DFT results

| Compound | Symmetry | System | Theory | Remark | net magnetization [Bohr magnetons per atom] |
|---|---|---|---|---|---|
| 1T'''-MoS$_2$ | P31m | - | r2SCAN+rVV10 | - | 0.00 |
| rhombohedral Mn$_3$Ti$_3$S$_8$ | R$\bar{3}$m | - | r2SCAN | - | 0.21 |
| AgMnF₄ | I4₁md, #109 | - | r2SCAN+U | - | 0.67 |
| half-Heusler TiNiSn | - | - | r2SCAN | - | 0.00 |
| monoclinic Ru$_2$VO$_6$ | P2$_1$/c | - | r2SCAN+U | the magnetic order is undecided | 0.11 |
| monoclinic Co$_2$Pd$_2$Pt$_3$ | C2/m | - | r2SCAN | - | 0.83 |
| tetragonal Y$_2$PtSe$_4$ | P4$_2$/mnm | - | r2SCAN+rVV10 | - | 0.00 |
| tetragonal Mn$_2$IrCo$_2$PdGa$_2$ | P$\bar{4}$m2 | (001) plane strained biaxially by +2.4% | BEEF-vdW | - | 1.15 |
| trigonal Mn$_2$ScO$_6$ | P$\bar{3}$1m | - | r2SCAN | - | 0.56 |
| ScAg2Al | Fm-3m | - | r2SCAN | - | 0.00 |
| triclinic C$_6$H$_{20}$FeN$_{14}$O$_8$ | P$\bar{1}$ | - | r2SCAN+rVV10 | - | 0.08 |
| Ba3SrO4 | Pm-3m | - | HSE06 | - | 0.00 |
| SrLaVO4 | I4mm | - | HSE06 | - | 0.29 |
| tetragonal Sr$_2$ZnF$_2$ | I4/mmm | - | r2SCAN | - | 0.00 |
| Rb4KPu3O12 | Im-3m | - | r2SCAN | - | 0.15 |
| Sr4Ta3O10 | I4/mmm | - | r2SCAN | - | 0.00 |
| orthorhombic DyV$_8$O$_{12}$ | Imm2 | - | r2SCAN+U | 4f moments left out | 0.00 |
| delafossite CuRhO$_2$ | - | - | r2SCAN+rVV10 | - | 0.00 |
| Na6TlCl8 | Fm-3m | - | r2SCAN+rVV10 | - | 0.00 |
| orthorhombic ThCoGe$_2$ | Immm | - | r2SCAN | - | 0.00 |
| FeSb2 | Pnnm | - | r2SCAN | - | 0.00 |
| PtSnO4 | I41md | - | HSE06 | - | 0.00 |
| cubic BaSrRhNiO$_6$ | F$\bar{4}$3m | - | PBEsol+SOC | doubtful: the run may have ended in a false, metastable or unconverged electronic or spin state | 0.01 |
| Ba12CoHf10NbO36 | R3m | - | r2SCAN+rVV10 | - | 0.00 |